B2CrO6Y (space group R-3), temp. 300 K / r²SCAN+U / third-order anharmonic force in classically sampled thermal configurations as a percent of the harmonic force 13 / four-phonon percentage of the total scattering rate of heat-carrying phonons 4 / Wigner coherence term as a percentage of total κL 3
Ca2P2Zn (space group Cmc2_1), temp. 600 K / DFT (r2SCAN) / third-order anharmonic force in classically sampled thermal configurations as a percent of the harmonic force 25 / four-phonon percentage of the total scattering rate of heat-carrying phonons 12 / Wigner coherence term as a percentage of total κL 18
BiMg3Sb (space group P3m1), temp. 300 K / r²SCAN+rVV10 / third-order anharmonic force in classically sampled thermal configurations as a percent of the harmonic force 24 / four-phonon percentage of the total scattering rate of heat-carrying phonons 17 / Wigner coherence term as a percentage of total κL 10
Mn5O15Sr6 (space group R32), temp. 300 K / r²SCAN+U / third-order anharmonic force in classically sampled thermal configurations as a percent of the harmonic force 14 / four-phonon percentage of the total scattering rate of heat-carrying phonons 16 / Wigner coherence term as a percentage of total κL 32
KPZn (space group P6_3/mmc), temp. 600 K / DFT (r2SCAN) / third-order anharmonic force in classically sampled thermal configurations as a percent of the harmonic force 28 / four-phonon percentage of the total scattering rate of heat-carrying phonons 31 / Wigner coherence term as a percentage of total κL 4
Er2Mn2O7 pyrochlore, temp. 600 K / r²SCAN+U / third-order anharmonic force in classically sampled thermal configurations as a percent of the harmonic force 18 / four-phonon percentage of the total scattering rate of heat-carrying phonons 25 / Wigner coherence term as a percentage of total κL 28
NiO2 (space group P6_3mc), temp. 600 K / r²SCAN+U+rVV10 / third-order anharmonic force in classically sampled thermal configurations as a percent of the harmonic force 16 / four-phonon percentage of the total scattering rate of heat-carrying phonons 8 / Wigner coherence term as a percentage of total κL 0.00
HKO10P3Sm (space group P-1), temp. 600 K / DFT (r2SCAN) / third-order anharmonic force in classically sampled thermal configurations as a percent of the harmonic force 19 / four-phonon percentage of the total scattering rate of heat-carrying phonons 27 / Wigner coherence term as a percentage of total κL 53
AlCa2FO9Si2Ti (space group P1), temp. 300 K / DFT (r2SCAN) / third-order anharmonic force in classically sampled thermal configurations as a percent of the harmonic force 13 / four-phonon percentage of the total scattering rate of heat-carrying phonons 13 / Wigner coherence term as a percentage of total κL 17
Gd3CuSnS7 (space group P63), at 300 K / DFT (r2SCAN) / third-order anharmonic force in classically sampled thermal configurations as a percent of the harmonic force 19 / four-phonon percentage of the total scattering rate of heat-carrying phonons 9 / Wigner coherence term as a percentage of total κL 14
AlB2 (space group P6/mmm), temp. 300 K / DFT (r2SCAN) / third-order anharmonic force in classically sampled thermal configurations as a percent of the harmonic force 14 / four-phonon percentage of the total scattering rate of heat-carrying phonons 6 / Wigner coherence term as a percentage of total κL 1
S3SbY (space group P2_1/m), temp. 600 K / r²SCAN+rVV10 / third-order anharmonic force in classically sampled thermal configurations as a percent of the harmonic force 25 / four-phonon percentage of the total scattering rate of heat-carrying phonons 12 / Wigner coherence term as a percentage of total κL 14
Co2FeO4 (space group Imma), temp. 600 K / r²SCAN+U / third-order anharmonic force in classically sampled thermal configurations as a percent of the harmonic force 23 / four-phonon percentage of the total scattering rate of heat-carrying phonons 7 / Wigner coherence term as a percentage of total κL 4
GeIrV (space group F-43m), temp. 300 K / DFT (r2SCAN) / third-order anharmonic force in classically sampled thermal configurations as a percent of the harmonic force 13 / four-phonon percentage of the total scattering rate of heat-carrying phonons 3 / Wigner coherence term as a percentage of total κL 1
Ca2YW2O8(AsO4) (space group I41/a), at 600 K / DFT (r2SCAN) / third-order anharmonic force in classically sampled thermal configurations as a percent of the harmonic force 20 / four-phonon percentage of the total scattering rate of heat-carrying phonons 14 / Wigner coherence term as a percentage of total κL 45
Br2CdO2PbSr (space group Cm), temp. 300 K / DFT (r2SCAN) / third-order anharmonic force in classically sampled thermal configurations as a percent of the harmonic force 20 / four-phonon percentage of the total scattering rate of heat-carrying phonons 17 / Wigner coherence term as a percentage of total κL 9
ordered Ba0.5Sr0.5S (space group P4/nmm), temp. 300 K / r²SCAN+rVV10 / third-order anharmonic force in classically sampled thermal configurations as a percent of the harmonic force 18 / four-phonon percentage of the total scattering rate of heat-carrying phonons 7 / Wigner coherence term as a percentage of total κL 2
MgO3Zn2 (space group Imm2), temp. 300 K / DFT (r2SCAN) / third-order anharmonic force in classically sampled thermal configurations as a percent of the harmonic force 21 / four-phonon percentage of the total scattering rate of heat-carrying phonons 7 / Wigner coherence term as a percentage of total κL 0.00
CrIrF6 (space group R-3), at 600 K / r²SCAN+U / third-order anharmonic force in classically sampled thermal configurations as a percent of the harmonic force 24 / four-phonon percentage of the total scattering rate of heat-carrying phonons 12 / Wigner coherence term as a percentage of total κL 6
FNbO3Zn (space group C2/m), temp. 300 K / DFT (r2SCAN) / third-order anharmonic force in classically sampled thermal configurations as a percent of the harmonic force 15 / four-phonon percentage of the total scattering rate of heat-carrying phonons 9 / Wigner coherence term as a percentage of total κL 9
NbO2 (space group P21/c), at 600 K / DFT (r2SCAN) / third-order anharmonic force in classically sampled thermal configurations as a percent of the harmonic force 23 / four-phonon percentage of the total scattering rate of heat-carrying phonons 7 / Wigner coherence term as a percentage of total κL 15
Rh2S3 (space group Pbcn), temp. 600 K / DFT (r2SCAN) / third-order anharmonic force in classically sampled thermal configurations as a percent of the harmonic force 16 / four-phonon percentage of the total scattering rate of heat-carrying phonons 4 / Wigner coherence term as a percentage of total κL 3
H6Na4Os (space group R-3c), temp. 300 K / DFT (r2SCAN) / third-order anharmonic force in classically sampled thermal configurations as a percent of the harmonic force 24 / Wigner coherence term as a percentage of total κL 7
Au2BaS4Si (space group I222), temp. 300 K / r²SCAN+rVV10 / third-order anharmonic force in classically sampled thermal configurations as a percent of the harmonic force 19 / four-phonon percentage of the total scattering rate of heat-carrying phonons 13 / Wigner coherence term as a percentage of total κL 4
Y2AgAuO4 (space group P-6m2), at 300 K / DFT (r2SCAN) / third-order anharmonic force in classically sampled thermal configurations as a percent of the harmonic force 19 / four-phonon percentage of the total scattering rate of heat-carrying phonons 15 / Wigner coherence term as a percentage of total κL 1
gamma-CuTi-type AgTi, temp. 300 K / DFT (r2SCAN) / third-order anharmonic force in classically sampled thermal configurations as a percent of the harmonic force 16 / four-phonon percentage of the total scattering rate of heat-carrying phonons 14 / Wigner coherence term as a percentage of total κL 1
Se4SrY2 (space group Cmcm), temp. 600 K / r²SCAN+rVV10 / third-order anharmonic force in classically sampled thermal configurations as a percent of the harmonic force 27 / four-phonon percentage of the total scattering rate of heat-carrying phonons 25 / Wigner coherence term as a percentage of total κL 26
FeSb2Se4 (space group C2/m), temp. 300 K / r²SCAN+rVV10 / third-order anharmonic force in classically sampled thermal configurations as a percent of the harmonic force 22 / four-phonon percentage of the total scattering rate of heat-carrying phonons 9 / Wigner coherence term as a percentage of total κL 20
AsKZn (space group P6_3/mmc), temp. 600 K / r²SCAN+rVV10 / third-order anharmonic force in classically sampled thermal configurations as a percent of the harmonic force 29 / four-phonon percentage of the total scattering rate of heat-carrying phonons 24 / Wigner coherence term as a percentage of total κL 5
AuBaPSr (space group F-43m), temp. 300 K / r²SCAN+rVV10 / third-order anharmonic force in classically sampled thermal configurations as a percent of the harmonic force 23 / four-phonon percentage of the total scattering rate of heat-carrying phonons 11 / Wigner coherence term as a percentage of total κL 10
Ba4MnO12Sn3 (space group Im-3m), temp. 600 K / r²SCAN+U / third-order anharmonic force in classically sampled thermal configurations as a percent of the harmonic force 22 / four-phonon percentage of the total scattering rate of heat-carrying phonons 14
CaRbSb (space group P4/nmm), temp. 600 K / r²SCAN+rVV10 / third-order anharmonic force in classically sampled thermal configurations as a percent of the harmonic force 29 / four-phonon percentage of the total scattering rate of heat-carrying phonons 24 / Wigner coherence term as a percentage of total κL 10